GGA-PBE gives La2Fe4Si3Sb in P4mm a conventional cell volume (Z = 1) of 173.2 Å³.
r²SCAN predicts that In (indium) in R-3m has a conventional cell volume (hexagonal axes) of 79.90 Å³ and a number of atoms in the cell of 3.
r²SCAN predicts that Ta2MoPd in P4/mmm has a conventional cell volume (Z = 1) of 66.35 Å³.
r2SCAN+rVV10 predicts that Heusler Ni2CuSb has a conventional cell volume of 205.5 Å³ and a number of atoms in the cell of 16.
r2SCAN+rVV10 predicts that Pt6Ga8Si (platinum gallium silicide) in R-3 has a conventional cell volume (hexagonal axes) of 723.3 Å³, a number of atoms in the cell of 45 and a volume per atom of 16.07 Å³.
GGA-PBEsol predicts that MgPb4SSe4 in I4/m has a conventional cell volume (20 atoms) of 528.6 Å³.
r2SCAN+rVV10 gives Fe3Zn3As4 in Im-3m a conventional cell volume of 610.0 Å³, a number of formula units Z of 4 and a volume per atom of 15.25 Å³.
GGA-PBEsol gives ZrNb3Fe8 in P3m1 a conventional cell volume of 152.2 Å³ and a number of formula units Z of 1.
PET-MAD-S 1.6+D3(BJ) (machine-learned potential) gives half-Heusler LiZnAs in F-43m a conventional cell volume of 200.3 Å³ and a number of formula units Z of 4.
GGA-PBEsol gives Sc3Ru2Fe in Cmmm a conventional cell volume (12 atoms) of 188.8 Å³ and a volume per atom of 15.73 Å³.
MS-PBEl gives ZrZn6 intermetallic in Fm-3m a conventional cell volume of 510.1 Å³ and a number of atoms in the cell of 28.
optB86b-vdW gives AlNbO4 (aluminum niobate) in I-4m2 a conventional cell volume (12 atoms) of 140.7 Å³.
r2SCAN+rVV10 gives SbAs3Se6 in Pm a conventional cell volume (20 atoms) of 499.4 Å³.
HSE predicts that Ca7PbCu8O16 (calcium lead copper oxide) in P4/mmm has a conventional cell volume of 385.0 Å³, a number of atoms in the cell of 32 and a volume per atom of 12.03 Å³.
MS2 predicts that Ge2Si in P-3m1 has a conventional cell volume (Z = 2) of 130.9 Å³.
GGA-PBEsol gives Mn2FeSn intermetallic in P4/mmm a conventional cell volume (Z = 1) of 52.99 Å³ and a volume per atom of 13.25 Å³.
GGA-PBEsol predicts that KBaSb in F-43m has a conventional cell volume (Z = 4) of 538.1 Å³ and a volume per atom of 44.84 Å³.
r2SCAN+rVV10 predicts that CaYbSbI in R3m has a conventional cell volume (hexagonal axes) of 396.5 Å³ and a number of atoms in the cell of 12.
MACE-MPA-0 (machine-learned potential) predicts that ScZrZn6 in P-6m2 has a conventional cell volume (8 atoms) of 132.4 Å³.
r²SCAN predicts that rock-salt YS in Fm-3m has a conventional cell volume (Z = 4) of 168.7 Å³.
HISS predicts that CrAl4 intermetallic in Im-3m has a conventional cell volume of 176.1 Å³, a number of formula units Z of 2 and a volume per atom of 17.61 Å³.
r2SCAN+D3(BJ)-ATM predicts that BeHg3S4 (beryllium mercury sulfide) in I-42m has a conventional cell volume (Z = 2) of 354.4 Å³.
MACE-MPA-0 (machine-learned potential) predicts that Zr3Al intermetallic in Pm-3m has a conventional cell volume (Z = 1) of 83.97 Å³ and a volume per atom of 20.99 Å³.
r²SCAN predicts that Ba8Pt3Ag2 intermetallic in C2/m has a conventional cell volume of 1132 Å³ and a number of atoms in the cell of 26.